Simulation summary

orthorhombic Ta2O5 (Pmm2) by r²SCAN -> volume of the conventional unit cell (14 atoms) 174.5 Å³
monoclinic C5H6N4S (P21) by r2SCAN+D3(BJ)-ATM -> volume of the conventional unit cell 672.4 Å³, number of atoms in the cell 64
cubic RbCsO (F-43m) by HSE -> volume of the conventional unit cell 343.3 Å³, number of atoms in the cell 12, volume per atom 28.61 Å³
BaPr2PdO5 (P4/mbm) by GGA-PBE -> volume of the conventional unit cell (18 atoms) 281.7 Å³, volume per atom 15.65 Å³
tetragonal ordered InAs0.5P0.5 (P-4m2) by revPBE -> volume of the conventional unit cell 114.6 Å³, number of atoms in the cell 4, volume per atom 28.64 Å³
hexagonal HfMoN2 (P-6m2) by GGA-PBE -> volume of the conventional unit cell (Z = 1) 50.88 Å³
monoclinic TaNO (C2/m) by GGA-PBEsol -> volume of the conventional unit cell 322.2 Å³, number of formula units Z 8
tetragonal RuCoSi4 (P4/mmm) by DFT-LDA -> volume of the conventional unit cell (Z = 1) 80.50 Å³
Rh (Fm-3m) by GGA-PBE -> volume of the conventional unit cell (4 atoms) 56.82 Å³, volume per atom 14.20 Å³
trigonal CdZn5Se4TeS (P3) by r²SCAN -> volume of the conventional unit cell (Z = 1) 286.1 Å³, volume per atom 23.84 Å³
YSc4AlN6 (P4mm) by MACE-MPA-0 (machine-learned potential) -> volume of the conventional unit cell 141.3 Å³, number of formula units Z 1
rhombohedral RbAuH2 (R-3m) by r2SCAN+D3(BJ) -> volume of the conventional unit cell (hexagonal axes, Z = 3) 287.9 Å³
cubic CuS2 (Pa-3) by r2SCAN+rVV10 -> volume of the conventional unit cell 190.8 Å³, number of formula units Z 4
wurtzite-derived Zn3MoN4 by r²SCAN -> volume of the conventional unit cell (16 atoms) 194.1 Å³
orthorhombic SrRhGe2 (Cmcm) by r²SCAN -> volume of the conventional unit cell 336.3 Å³, number of formula units Z 4
tetragonal ZrGa3 (I4/mmm) by MS2 -> volume of the conventional unit cell 135.3 Å³, number of atoms in the cell 8
trigonal Hf3CN2 (P-3m1) by GGA-PBE -> volume of the conventional unit cell (Z = 1) 71.87 Å³
hexagonal LiTaO2 (P-6m2) by r²SCAN -> volume of the conventional unit cell 161.1 Å³, number of formula units Z 4
orthorhombic InSbSe (Pnma) by rev-vdW-DF2 -> volume of the conventional unit cell (Z = 4) 364.1 Å³
cubic Cs2TlBiBr6 (Fm-3m) by PET-OMat-S (machine-learned potential) -> volume of the conventional unit cell (Z = 4) 1776 Å³
hexagonal NaSiBO4 (P63) by r²SCAN -> volume of the conventional unit cell 571.2 Å³, number of atoms in the cell 56, volume per atom 10.20 Å³
tetragonal MgSe (P42/mnm) by GGA-PBEsol -> volume of the conventional unit cell (8 atoms) 218.3 Å³, volume per atom 27.29 Å³
monoclinic In2GeSiO7 (Cm) by GGA-PBEsol -> volume of the conventional unit cell (22 atoms) 272.4 Å³
monoclinic GaInAsSb (C2/m) by GGA-PBEsol -> volume of the conventional unit cell 179.7 Å³, number of formula units Z 2
rhombohedral Sc4SbAs3O12 (R3m) by MACE-MPA-0+D3(BJ) (machine-learned potential) -> volume of the conventional unit cell (hexagonal axes, 60 atoms) 888.6 Å³
tetragonal Sc4BiSe3 (I4/mmm) by GGA-PBEsol -> volume of the conventional unit cell (16 atoms) 342.6 Å³, volume per atom 21.41 Å³
Nb2Se5 (I4/mmm) by GGA-PBEsol -> volume of the conventional unit cell 545.8 Å³, number of atoms in the cell 14
tetragonal RbNaS (P4/nmm) by PBEsol+D3(BJ) -> volume of the conventional unit cell (6 atoms) 153.1 Å³
tetragonal SrRhAl3 (P4/nmm) by r²SCAN -> volume of the conventional unit cell (Z = 2) 207.2 Å³
LaPdPb2Si (I4mm) by r2SCAN+rVV10+SOC -> volume of the conventional unit cell 242.2 Å³, number of atoms in the cell 10
triclinic P2TeO7 (P-1) by r2SCAN+rVV10 -> volume of the conventional unit cell 260.4 Å³, number of atoms in the cell 20, volume per atom 13.02 Å³
orthorhombic FeMnPdNi (Pmmm) by GGA-PBE -> volume of the conventional unit cell 52.55 Å³, number of formula units Z 1